{"compound": "melt-quenched amorphous Si0.76H0.24 (ρ = 2.041 g/cm³)", "method": "r²SCAN+rVV10", "remark": "a learned potential made the glass", "mean Z*_H [e]": -0.61, "mean Z*_Si [e]": 0.19}